First-principles data

CoMn2(PO4)3 (space group P-1, No. 2) was studied in r²SCAN+U, where its n(O 2p) per atom summed over filled states equals 5.1 and its oxygen 2p band centre (filled states only, valence band top at zero) equals -3.90 eV. Within DFT (r2SCAN), the Ag-Au-Al compound Ag2Au9Al4 (space group P-3m1, No. 164) is found to have a n(Ag 4d) per atom summed over filled states of 9.8, a band center ε_4d − EF of occupied Ag states of -4.63 eV, a n(Au 5d) per atom summed over filled states of 9.7, a band center ε_5d − EF of occupied Au states of -5.17 eV, a n(Al 3p) per atom summed over filled states of 2.5 and a band center ε_3p − EF of occupied Al states of -4.16 eV. TlNpBr4 (space group C2/c) was studied in r²SCAN+rVV10, where its n(Tl 6s) per atom summed over filled states equals 2.0, its thallium 6s band centre (filled states only, valence band top at zero) equals -4.55 eV, its n(Tl 6p) per atom summed over filled states equals 0.8, its n(Np 6d) per atom summed over filled states equals 1.7, its n(Np 5f) per atom summed over filled states equals 4.2 and its neptunium 5f band centre (filled states only, valence band top at zero) equals -0.38 eV. the La-Cu-Au-Al compound La2CuAu4Al3 (space group P-4m2, No. 115) was studied in DFT (r2SCAN), where its n(Au 5d) per atom summed over filled states equals 9.6, its band center ε_5d − EF of occupied Au states equals -5.28 eV, its n(Al 3p) per atom summed over filled states equals 2.4 and its band center ε_3p − EF of occupied Al states equals -2.89 eV.